Computed values

cubic ruthenium diselenide (Pa-3), Cl incorporated on the Se sublattice by r2SCAN with HSE06 band edges => (+1/0) defect level above the top of the valence band 1.18 eV, (+1/0) defect level below the bottom of the conduction band 0.08 eV
rhombohedral Al$_{2}$NiRu$_{4}$Ta (R-3m) by SevenNet-l3i5 (machine-learned potential) => mean atomic volume 14.0 Å³ per atom
orthorhombic Pt$_{14}$IrCo (Amm2) by r2SCAN => unsigned on-site spin magnetic moment (Co, w/ SOC) 2.36 Bohr magnetons, unsigned on-site spin magnetic moment (Ir, w/ SOC) 0.48 Bohr magnetons, total spin magnetization with SOC 5.01 μB per formula unit
CuZn2 (Cmcm) by r2SCAN => shear elastic modulus 50.7 GPa, Young modulus 133 GPa, ν 0.32, volumetric mass density 8.34 g/cc, hydrostatic bulk modulus 121 GPa, A$_{U}$ 0.33 [experiment: CuZn2 (danbaite, cubic): density 7.36 g/cm³ (calculated from cell, X-ray)]
(100) tetragonal Ru$_{4}$VSi$_{3}$ surface (P4/mmm) by RPBE => non-dissociative H$_{2}$ adsorption energy with the RPBE functional -0.17 eV
monoclinic RbCsSiTe$_{2}$S (C2/m) by r2SCAN+rVV10 => electron DOS mass m$_{de}$ 1.2 m_0, 300 K effective density of conduction-band states N$_{C}$ 3.1e+19 cm^-3, energy of the next conduction band above the lowest one 0.34 eV, hole mass 1.7 m_0, effective hole mass for density of states calculations 1.9 m_0, effective density of states in the valence band at room temperature 6.5e+19 cm^-3
zinc-blende ZnSe, [001] axis strained by +3%, remaining dimensions unchanged by PBEsol => min. optical phonon freq. at Γ (imag. as negative) 197.6 cm^-1
tetragonal ordered ZnSe$_{0.2}$S$_{0.8}$ (I-4m2), F incorporated on the S sublattice, Wyckoff position 4f (0, 0.5, 0.05) by HSE06 => (+1/−1) defect level above the top of the valence band 2.43 eV, (+1/−1) defect level below the bottom of the conduction band 0.62 eV
tetragonal SnPt$_{2}$CaSi (P4/nmm) by r2SCAN => worst-axis ρ$_{0λ}$ 40.6 ×10⁻¹⁶ Ω m²
(110) tetragonal Cu$_{5}$Au$_{4}$Ni surface (P4/mmm), 7.9 Å thick film by PBEsol => surface energy 1.57 J m-2
tetragonal Fe$_{7}$Cr (I4/mmm) by r2SCAN => formation energy per atom 0.03 eV atom⁻¹
hexagonal AlSc$_{4}$C$_{2}$Sb (P-6m2) by r2SCAN => bulk modulus B 99 GPa
Mg3MoO6 (R3) by r2SCAN (remark: without LO-TO splitting) => top zone-centre optical mode 791 cm^-1
Cu2Al7 (P-31m) by PBEsol => min. optical phonon freq. at Γ (imag. as negative) 96.73 cm^-1, c-axis electron-phonon resistivity at room temperature 6.471 uOhm cm, electron MFP at room temperature 13.48 nm
Ca4Cd (I4/m) by LDA => bulk modulus B 23 GPa
trigonal MnMg$_{2}$Br$_{6}$ (P-31m) by r2SCAN+U+rVV10 => max. atomic-sphere spin moment m$_{s}$ 4.56 Bohr magnetons
tetragonal In$_{5}$Hf$_{2}$ (P4/mbm) by r2SCAN => energy below which phonons contribute half of the electrical resistivity at 77 K 12 meV
(Ta$_{2}$O$_{5}$)$_{0.212}$(TiO$_{2}$)$_{0.085}$(TeO$_{2}$)$_{0.703}$ glass by r2SCAN+rVV10 (remark: a learned potential made the glass) => 300 K min. thermal conductivity (Cahill-Pohl) 0.66 W/m·K, high-temperature limit of the Cahill-Pohl minimum thermal conductivity 0.69 W/m·K, longitudinal wave velocity 3.52 km s⁻¹, transverse acoustic velocity 2.02 km s⁻¹
monoclinic cerium(III) vanadium(III) oxide (P2$_{1}$/c) by r2SCAN+U => vibrational free energy at 50 K 61 meV per atom, vibrational free energy at 100 K 59 meV per atom, vibrational free energy at 200 K 50 meV per atom, vibrational free energy at 298 K 32 meV per atom, vibrational free energy at 600 K -58 meV per atom, vibrational free energy at 1000 K -233 meV per atom
hexagonal AuYO$_{2}$ (P6$_{3}$/mmc), [11-20] axis strained by +3%, remaining dimensions unchanged by SCAN => hole effective mass (harmonic mean over directions) 0.745 m_0, energy difference ΔE with respect to the unstrained lattice 7.755 meV per atom, σ (uniaxial, tension positive) 5.085 GPa
orthorhombic Ru$_{2}$Sc$_{3}$Ge$_{3}$ (Cmcm) by r2SCAN => worst-axis ρ$_{0λ}$ 58.6 ×10⁻¹⁶ Ω m²
substitutional Ti on the Ni site at the NiSi$_{2}$(111)/Si(111) interface, type B orientation, 1.95×10¹⁴ atoms/cm² by r2SCAN (remark: another sort of site lies lower; an idealized interface; this method failed its lab check) => electron injection barrier at the contact 0.12 eV, Φ$_{Bp}$ 0.66 eV
monoclinic dialuminum triselenide (Cc), N incorporated on the Se sublattice, 4a position with (x, y, z) = (0.16, 0.08, 0.38) by r2SCAN+rVV10 with HSE06 band edges (remark: further charges may be stable) => number of singly occupied orbitals in the 0 charge state 1, number of singly occupied orbitals in the -1 charge state 0.00
orthorhombic C$_{6}$H$_{7}$BrO$_{3}$ (P2$_{1}$2$_{1}$2$_{1}$), H vacancy, 4a position with (x, y, z) = (0.18, 0.22, 0.18) by r2SCAN+rVV10 with HSE06 band edges (remark: further charges may be stable) => (+1/0) defect level above the top of the valence band 0.29 eV, (+1/0) defect level below the bottom of the conduction band 5.07 eV, (0/−1) defect level above the top of the valence band 3.32 eV, (0/−1) defect level below the bottom of the conduction band 2.05 eV
Ga5Al2P3Sb4 (R3m), +1.5% biaxial strain in the (0001) plane by HSE12s+SOC => energy difference ΔE with respect to the unstrained lattice 5.043 meV per atom, half-trace of the in-plane stress tensor (compression negative) 2.095 GPa
tetragonal scandium nickel borocarbide (I4/mmm) by r2SCAN => electric field gradient V$_{zz}$ at Sc 3.07 ×10²¹ V/m², Sc quadrupolar asymmetry parameter η$_{Q}$ 0.00, modulus of the scandium nuclear quadrupole coupling e²Qq/h 16.4 MHz, maximum scandium nuclear quadrupole resonance (NQR) frequency 3.51 MHz, electric field gradient V$_{zz}$ at Ni 2.88 ×10²¹ V/m², Ni quadrupolar asymmetry parameter η$_{Q}$ 0.00
monoclinic UCe$_{2}$As$_{2}$N$_{2}$ (C2/m) by r2SCAN => 5d orbital population per Ce atom (occupied states) 1.7, normalized first moment of the occupied Ce 5d projected density of states about E$_{F}$ -3.49 eV, 4f orbital population per Ce atom (occupied states) 1.2, normalized first moment of the occupied Ce 4f projected density of states about E$_{F}$ -0.44 eV, 6d orbital population per U atom (occupied states) 2.5, normalized first moment of the occupied U 6d projected density of states about E$_{F}$ -4.06 eV
monoclinic BiPd$_{2}$As (P2$_{1}$/c) by HSE06 => calculated bandgap energy 0.00 eV
MgGeZn2SO3 (Pmm2) by r2SCAN (remark: doubtful) => electron effective mass m* 0.75 m_0
orthorhombic C$_{26}$H$_{18}$N$_{4}$Ni (Cmc2$_{1}$), at 2 GPa by optB88-vdW => calculated minimum direct band gap 1.262 eV
LiCoPO4 (C2/c), at 600 K by r2SCAN+U => frequency at 50% cumulative lattice thermal conductivity for 100 nm grains 102 cm^-1, frequency at 90% cumulative lattice thermal conductivity for 100 nm grains 310 cm^-1
monoclinic GaSr$_{2}$GeN (P2$_{1}$/m), Cr incorporated on the Ga sublattice, at the allowed chemical potentials that minimize its formation energy by r2SCAN with HSE06 band edges => formation energy for E$_{F}$ in the middle of the band gap 1.95 eV